Formula & Symmetry & lab value & Method & Remark & Formation energy per atom [eV per atom] \\
\hline
trigonal KNpSnBr6 & P-31c, No. 163 & - & r²SCAN+rVV10 & - & -1.54 \\
Ni2CoO2(BO3) & Pbam & - & r²SCAN+U & - & -1.66 \\
HfF4 & P42/m & HfF4 (monoclinic, C2/c): formation enthalpy = -461.4 kcal/mol (298 K) & DFT (r2SCAN) & - & -4.08 \\
Rb3TaCl2F6 & C2/m & - & DFT (r2SCAN) & - & -3.03 \\
orthorhombic BiInTe & Pnma, No. 62 & - & r²SCAN+rVV10 & - & -0.30 \\
monoclinic BaYAlTiO6 & Pc, No. 7 & - & MS2 & - & -3.28 \\
Y2MgPd2 & P4/mbm & - & DFT (r2SCAN) & - & -0.78 \\
Tl3Np3TiS8 & R-3m & - & r²SCAN+rVV10 & - & -1.47 \\
FrTlF3 & Fm-3m & - & DFT (r2SCAN) & - & -2.42 \\
tetragonal Ni2VAl & P4/mmm, No. 123 & - & DFT (r2SCAN) & - & -0.40 \\
triclinic AuSeO3 & P-1, No. 2 & - & r²SCAN+rVV10 & - & -0.46 \\
triclinic Al7O3(PO4)5 & P1, No. 1 & - & DFT (r2SCAN) & - & -2.87 \\
orthorhombic Fr2LiMnO4 & Cmc2_1, No. 36 & - & r²SCAN+U & - & -1.84 \\
cubic CsRb2 & Fd-3m, No. 227 & - & DFT (r2SCAN) & - & 0.01 \\
orthorhombic CuInSb & Fmmm, No. 69 & - & MACE-MPA-0 (machine-learned potential) & - & 0.09 \\
monoclinic K3Na2NpO6 & C2/m, No. 12 & - & DFT (r2SCAN) & - & -2.23 \\
trigonal HfFe3As4 & P-3m1, No. 164 & - & r²SCAN+rVV10 & - & -0.35 \\
tetragonal Sr3Cu2Sc2O5S2 & I4/mmm, No. 139 & - & DFT (r2SCAN) & - & -2.65 \\
perovskite potassium nickel trifluoride & - & - & r²SCAN0 & - & -3.03 \\
monoclinic Ba5V5O14 & C2/m, No. 12 & - & r²SCAN+U & - & -2.90 \\
CoIn3 & Pnma & - & DFT (r2SCAN) & - & 0.05 \\
ZnGa2SnAs4 & I-42m & - & HSE06+D3 & - & -0.31 \\
trigonal GeSn3S7Se & P3m1, No. 156 & - & rVV10 & - & -0.39 \\
orthorhombic In2Al2P3As & Pmm2, No. 25 & - & rev-vdW-DF2 & doubtful: it includes the strain energy of another functional's geometry & -0.38 \\